DFT results

At the r²SCAN+D3(BJ) level, C38H22 (space group No. 14) shows a shortest distance from C to its first shell of neighbours of 1.081 Å and a longest distance from C to its first shell of neighbours of 1.431 Å.